Sr3Hf3Sb2P4 in P-1 was studied in DFT-HSE06 (remark: without LO-TO splitting), where its top zone-centre optical mode equals 319 1/cm.

tetragonal WO3 in P4/nmm was studied in r2SCAN + spin-orbit coupling (remark: The undoped crystal's own electrons and holes change the coefficient by 10 μV/K or more up to 10¹⁸ per cm³ at 600 K and up to 10¹⁹ at 900 K, and the second set's often at heavier doping and lower temperature too. Those values, of which some even have their sign reversed, hang on the gap, and on giving electrons and holes the same relaxation time. r2SCAN usually makes a gap too narrow. HSE06 gives these bands a gap of 1.70 eV), where its Seebeck coefficient at zero doping and 600 K with 1/τ(E) ∝ DOS(E) equals -776 μV K⁻¹ and its Seebeck coefficient at zero doping and 900 K with 1/τ(E) ∝ DOS(E) equals -542 μV K⁻¹.

Within DFT-HSE06, the (0001) face of ordered K1.5Na0.5SO4 in P-3m1 (terminated by a half layer of Na over K, from the bulk band edges) is found to have a surface ionization potential of 5.60 eV.

Within DFT-HSE06, magnesium at the silicon position neighboring a silicon vacancy (Mg_Si–V_Si) in 4H-SiC (remark: Mg_Si–v_Si(-1) can rearrange into a lower defect; the host may rearrange around Mg_Si–v_Si(-1); Mg_Si–v_Si can rearrange into a lower defect; v_Si can rearrange into a lower defect) is found to have an E_bind (isolated defects minus complex) for EF = Ev + Eg/2 of -0.32 eV.

NiRhPdPt in I-4m2 was studied in DFT-r2SCAN, where its average QTAIM charge of Ni equals 0.37 e, its average QTAIM charge of Rh equals 0.07 e, its average QTAIM charge of Pd equals -0.06 e and its average QTAIM charge of Pt equals -0.39 e.

Within DFT-r2SCAN, SmPO4 in P2_1/c is found to have a static relative permittivity of 11.0. When SmPO4 (P21/c) is measured, the static permittivity is 11.1 (ceramic, microwave frequency).

MgPdIn in Pnma was studied in DFT-r2SCAN, where its EFG Vzz (Mg) equals 1.79 ×10²¹ V/m², its EFG asymmetry parameter η at the Mg site equals 0.22, its magnitude of the Mg quadrupole coupling constant equals 8.59 MHz, its highest Mg NQR frequency equals 2.55 MHz, its EFG Vzz (Pd) equals 2.95 ×10²¹ V/m² and its EFG asymmetry parameter η at the Pd site equals 0.55.

C2/c Cu6Sn5(001) on F-43m LuNiSb(110) was studied in r2SCAN+rVV10, where its shortest film–substrate distance equals 2.47 angstrom and its interface dipole equals 0.65 eV.

Within DFT-r2SCAN, PaPuS3 (protactinium plutonium sulfide) in Pnma is found to have a calculated band gap with SOC of 0.00 eV.

NaCdPuCl6 (sodium cadmium plutonium chloride) in P-31c was studied in r2SCAN+rVV10, where its Pu local moment equals 4.71 Bohr magnetons.

A neutral Hf vacancy in half-Heusler HfRhAs in F-43m (24-atom cell, from the pure elements) was studied in TM, where its E_form equals 4.64 eV.

CsAg2CrCl8 (cesium silver chromium chloride) in P-1 was studied in r2SCAN+U+rVV10, where its maximum local spin magnetic moment μ_spin within a sphere equals 2.75 Bohr magnetons.

PdGeF6 in R-3 was studied in r2SCAN and HSE06, where its frequency of the strongest IR mode equals 578 1/cm, its integrated molar absorption coefficient of the strongest IR band equals 856 km/mol, its total integrated IR intensity equals 2231 km/mol and its ωLO,max equals 681 1/cm.

Within the RPA on formation and cohesion (on r2SCAN's orbitals), Sc3CO2 in C2/m is found to have an ACFDT-RPA formation energy of -2.52 eV atom⁻¹ and a cohesive energy in the random-phase approximation of 6.49 eV atom⁻¹.

Within r2SCAN+rVV10, ordered K0.5Na0.5MgSb in P4mm is found to have an energy above the convex hull of 14 meV atom⁻¹, a cohesive energy per atom of 2.56 eV atom⁻¹, a density ρ of 3.33 g/cm^3 and a spin-orbit-corrected formation energy per atom of -0.679 eV atom⁻¹.

Within DFT-r2SCAN, LaCu2Al3 in Cmcm is found to have a volume of 17.9 Å³ per atom.

FeCoPtAu5 in Pmm2 was studied in DFT-r2SCAN, where its bulk elastic modulus equals 164 GPa.

Within r2SCAN+rVV10, C7H13IO5 in C2 is found to have an energy above the convex hull of 222 meV atom⁻¹, a cohesive energy per atom of 4.29 eV atom⁻¹, a density ρ of 2.06 g/cm^3 and a spin-orbit-corrected formation energy per atom of -0.439 eV atom⁻¹.

La4Ir2In5 in P2/m was studied in DFT-r2SCAN, where its volume equals 27.4 Å³ per atom.

Within RS-DDH, Ba3Zr2TiO9 (barium zirconium titanium oxide) in P-3m1 is found to have a calculated maximum bandgap in the neighbourhood of the Fermi energy of 4.497 eV and a calculated HOMO-LUMO energy gap ΔEHL of 4.497 eV.

LiHoW2O8 (lithium holmium tungsten oxide) in P2/c (temperature: 300 K) was studied in DFT-r2SCAN, where its lattice thermal conductivity equals 1.5 W/mK, its isotopically pure lattice thermal conductivity equals 1.5 W/mK, its lattice thermal conductivity of a polycrystal with 100 nm grains equals 1.4 W/mK, its lattice heat diffusivity equals 0.58 mm²/s, its isochoric volumetric heat capacity equals 2.56 MJ/(m³ K) and its heat-capacity-weighted anharmonic linewidth (% of frequency) equals 5.3.

Within r2SCAN+rVV10, AlAsSe4 in C2/c is found to have an EFG Vzz (Al) of 0.65 ×10²¹ V/m², an EFG asymmetry parameter η at the Al site of 0.97, a magnitude of the Al quadrupole coupling constant of 2.32 MHz, a highest Al NQR frequency of 0.616 MHz, an EFG Vzz (As) of 1.29 ×10²¹ V/m² and an EFG asymmetry parameter η at the As site of 0.40.

SrTiSb (strontium titanium antimonide) in I4/mmm (at the lattice parameters of SrScSb) was studied in DFT-HSE06, where its electronic DOS in a window of about ±0.2 eV centered on the Fermi energy equals 0.363 states/eV per atom, its DOS spin polarization near EF equals 97.22 % and its largest single-site spin moment (m_max) equals 1.651 Bohr magnetons.

Within PET-OMAD-S (machine-learned potential), the Hf-Rh-In compound Hf4RhIn in P4/mmm (+1.2% (001) biaxial strain) is found to have a lowest Γ-point phonon frequency excluding acoustic modes (imaginary reported as negative) of 57.27 1/cm.

A neutral O interstitial in KTaO3 in Pm-3m (40-atom cell) was studied in DFT-PBEsol, where its maximum atomic displacement in the host lattice equals 0.703 angstrom.

Within r2SCAN with HSE06 band edges, lithium at the calcium position (Li_Ca) in CaZrSi2O7 in C2 (remark: further charges may be stable) is found to have an ε(0/-1) − Ev of 1.49 eV and an Ec − ε(0/-1) of 5.11 eV.

NaFeS2 (sodium iron sulfide) in C2/m was studied in MS0 (remark: not the ground state; doubtful: it relaxed to a cell whose proportions differ from the given one's by over 8%), where its electronic DOS in a window of about ±0.4 eV centered on the Fermi energy equals 0.394 states/eV per atom.

Within r2SCAN+rVV10, Fr3K2H5 (francium potassium hydride) in C2/m is found to have a calculated Eg of 2.48 eV.

Within DFT-HSE06, positive charge carriers (holes) in SmOBr in P4/nmm is found to have a S (600 K, doping 1e+18 cm⁻³) of 758 μV K⁻¹, a S (600 K, doping 1e+19 cm⁻³) of 560 μV K⁻¹, a S (600 K, doping 1e+20 cm⁻³) of 363 μV K⁻¹ and a S (600 K, doping 1e+21 cm⁻³) of 173 μV K⁻¹.

Hf0.58Al0.42O0.99N0.53 glass was studied in r2SCAN+rVV10 (remark: a learned potential made the glass; this method failed its lab check; its conductivities tend to be low), where its thermal conductivity at 600 K from Allen-Feldman theory equals 0.991 W/mK.

NiGeO3 in R3c was studied in DFT-HSE06 (remark: not the ground state), where its magnetic moment equals 0.40 μB per atom.

Within DFT-r2SCAN, MnNi5Si (manganese nickel silicide) in P4/mmm is found to have a Re(ε) at 633 nm of -0.29 and an imaginary part of the dielectric function at 633 nm of 30.